DFT results

When Sr₂PbSnO₆ (P2₁/c) is calculated with r2SCAN+rVV10, the unit cell volume is 277.4 Å³ and the number of formula units Z is 2. When MnCoBi₃Sb (Pm) is calculated with DFT-PBE, the unit cell volume (6 atoms) is 144.5 Å³. When LaScV₂O₈ (I4̄m2) is calculated with DFT-HSE06, the unit cell volume (Z = 2) is 322.3 Å³ and the volume per atom is 13.43 Å³. When TiCu₂Al (P4/mmm) is calculated with MACE-MPA-0 (machine-learned potential), the unit cell volume (4 atoms) is 54.71 Å³. We ran PET-MAD-S 1.6 (machine-learned potential) on Rb₂CaF₄ (I4/mmm) and found that its unit cell volume is 274.7 Å³ and its number of atoms in the cell is 14. We ran DFT-PBE on ordered Ta₀.₅Nb₀.₅C (Fd3̄m) and found that its unit cell volume is 718.2 Å³ and its number of atoms in the cell is 64. We ran HSEsol on La2ZnO4 (Pnma) and found that its unit cell volume is 469.8 Å³ and its number of atoms in the cell is 28. We ran r2SCAN+D3(BJ)+SOC on BaMg₂AgZn (I4mm) and found that its unit cell volume is 256.1 Å³ and its number of formula units Z is 2. We ran SevenNet-l3i5 (machine-learned potential) on Ca5O4Se (C2/m) and found that its unit cell volume (20 atoms) is 346.3 Å³ and its volume per atom is 17.31 Å³. When NiAlO₂ (C222) is calculated with r2SCAN+U, the unit cell volume (16 atoms) is 195.0 Å³. We ran DFT-PBE on stranskiite (CuZn₂(AsO₄)₂) and found that its unit cell volume (13 atoms) is 165.2 Å³. When TaMo2N3 (R32) is calculated with DFT-r2SCAN, the unit cell volume (hexagonal axes, 18 atoms) is 185.8 Å³. We ran optB86b-vdW on IrCuAl4 (R-3m) and found that its unit cell volume (hexagonal axes, Z = 3) is 297.5 Å³ and its volume per atom is 16.53 Å³. We ran PET-OMat-S (machine-learned potential) on ordered W₀.₈Mo₀.₂ (R3̄m) and found that its unit cell volume (hexagonal axes, 15 atoms) is 241.4 Å³. We ran DFT-r2SCAN on Na₂MnTiS₄ (P2/m) and found that its unit cell volume (8 atoms) is 150.2 Å³. When Pd₂AuZn (Fm3̄m) is calculated with PET-OMat-S (machine-learned potential), the unit cell volume is 251.7 Å³ and the number of atoms in the cell is 16.